Simulation summary

| crystal | symmetry | system | method | electronic specific-heat coefficient γ [mJ/(mol K²)] |
|---|---|---|---|---|
| ordered TaVSi2As1.5P0.5 | I4mm | - | PBEsol+DMFT | 4.098 |
| Ni3Pd2Co3 | Pmmm | - | PBEsol+DMFT | 304.80 |
| VW2S3Se3 | Cm | - | PBEsol+DMFT | 12.861 |
| FeLaCN | P4/nmm | under 5 GPa pressure | PBEsol+DMFT | 4.504 |